Simulation summary

According to r2SCAN+U shifted to the HSE06 gap, CoSn2O5 (Cmcm) has a calculated onset energy in excess of the band gap Eg of 1.17 eV, a threshold energy for direct absorption of 10 per micrometer of 4.54 eV, an α_direct at λ = 589 nm of 0.00 per μm and a theoretical maximum power conversion efficiency of a 0.5 μm thick solar cell from direct absorption of 3.7 %.